crystal & symmetry & theory & result \\
\hline
V4NiGa & Cmmm & r2SCAN meta-GGA & interband ε2 (0.5 eV) 74; interband ε2 (0.75 eV) 66; interband ε2 (1 eV) 41; interband ε2 (1.25 eV) 34; interband ε2 (1.5 eV) 30; interband ε2 (2 eV) 21 \\
Li2TeO4 & P4122 & r2SCAN meta-GGA & vibrational free energy (50 K) 76 meV/atom; vibrational free energy (100 K) 75 meV/atom; vibrational free energy (200 K) 68 meV/atom; vibrational free energy (298 K) 55 meV/atom; vibrational free energy (600 K) -19 meV/atom; vibrational free energy (1000 K) -172 meV/atom \\